DFT results

According to DFT (PBEsol), RaO [Fm-3m] has a cell volume (8 atoms) of 182.7 Å³.